Computed values

compound, symmetry, method, frequency of the strongest IR mode [cm⁻¹], intensity of the strongest infrared line [km/mol], infrared intensity sum [km/mol], highest polar LO phonon frequency [cm⁻¹]
BaMgCo2F8, #2, r²SCAN+U and HSE06, 418, 557, 2852, 559